Simulation summary

formula, symmetry, method, magnetic moment [μB/atom]
AgMn2Cl6 (silver manganese chloride), P-31m, r2SCAN+U, 1.00